Compound & Space group & Method & Remark & Result \\
\hline
PbSn & P4/mmm & r2SCAN+rVV10 & - & total spin moment 0.00 μB/formula unit \\
Na$_{2}$CdSe$_{2}$ & Cmc2$_{1}$ & r2SCAN+rVV10 & - & magnetic moment 0.00 μB/formula unit \\
Ce2Mg8As7 & R-3m & r²SCAN & the magnetic order is undecided & net magnetic moment 0.00 μB per formula unit \\
V$_{17}$Fe$_{3}$Sb$_{16}$ & P2 & r²SCAN & - & net moment per formula unit 0.00 μB \\
NaPtSeS & C2/m & r2SCAN+rVV10 & - & total magnetic moment per formula unit 0.00 μB \\
BaNi$_{3}$(P$_{2}$O$_{7}$)$_{2}$ & P2$_{1}$/c & r2SCAN+U & - & total spin moment 0.00 μB per formula unit \\
VSn2 & P6222 & PBEsol & - & magnetic moment 0.44 μB per formula unit \\
PdMn$_{7}$ & Fm$\bar{3}$m & HSE06 & doubtful: the cells may be in different spin or electronic states, so their differences needn't come from the stated change; another spin order may be lower & net moment per formula unit 25.50 μB \\
NdRu2SiC & Cmcm, No. 63 & PBE & 4f moments left out & total magnetic moment per formula unit 0.00 μB \\
Na4CaFe4(PO4)6 & C2 & r2SCAN+U & - & total magnetic moment 0.00 μB/formula unit \\
NpAmO$_{3}$ & Pnma & r2SCAN+U & - & magnetic moment 10.0 μB/formula unit \\
BaSrFe$_{2}$N$_{6}$ & Fm$\bar{3}$m & r²SCAN & another spin order may be lower & total magnetization per formula unit 11.88 μ_B \\
LiMo3AsS5 & Cmc21 & r²SCAN & - & magnetic moment per formula unit 0.00 μB \\
RuFeIrSi & F$\bar{4}$3m & PBEsol & - & magnetic moment 4.11 μB/formula unit \\
CaLa3AlSi5 & Amm2 & r²SCAN & - & magnetic moment 0.00 μB per formula unit \\
SnNbS$_{2}$ & P6$_{3}$/mmc & r²SCAN & - & total spin moment 0.00 μB per formula unit \\
Ba2CoFe2O7 & P-421m & r2SCAN+U & - & net magnetic moment 5.00 μB per formula unit \\
RbAuF$_{4}$ & Pm$\bar{3}$m & r²SCAN & - & net moment per formula unit 0.00 μB \\
Rb2Mn5Te6 & Cm & PBE & - & magnetic moment per formula unit 0.00 μB \\
Na$_{3}$TaS$_{4}$ & P$\bar{4}$3m & HSE06 & - & net magnetic moment 0.00 μB per formula unit \\
ErZnF5 & Immm & r²SCAN & 4f moments left out & total magnetic moment 0.00 μB/formula unit \\
GeAs$_{4}$Te$_{7}$ & P$\bar{3}$m1 & r2SCAN+D4 & - & magnetic moment per formula unit 0.00 μB \\
HgMoTe$_{2}$ & R3m & r²SCAN & - & net magnetic moment 0.00 μB per formula unit \\
Ca2FeNbO6 & P4/mmm & PBEsol & another spin order may be lower & total spin moment 3.32 μB per formula unit \\
GdZnAsO & P4/nmm & r²SCAN & other calculations of this phase find no net moment & net moment 7.0 μB/formula unit \\
Cs$_{2}$PtBr$_{2}$Cl$_{4}$ & I4/mmm & HSEsol & - & total magnetization per formula unit 0.00 μ_B \\
Fe2NbSb & Pmn21 & r2SCAN+rVV10 & the magnetic order is undecided & net magnetic moment 0.00 μB per formula unit \\
CsCaNdTe$_{3}$ & Pmmn & vdW-DF-cx & 4f moments left out & total magnetic moment 0.00 μB/formula unit \\
Hg$_{7}$SnAs$_{4}$I$_{6}$ & P2$_{1}$3 & r2SCAN+rVV10 & - & magnetic moment 0.00 μB per formula unit \\
CsLiCrO3 & Cmcm & r²SCAN & - & magnetic moment 0.00 μB per formula unit \\
U2NiC3 & Pnma & r²SCAN & - & net magnetic moment 0.00 μB per formula unit \\
BaZn$_{2}$(AsO$_{4}$)$_{2}$ & R$\bar{3}$ & r²SCAN & - & total magnetic moment per formula unit 0.00 μB \\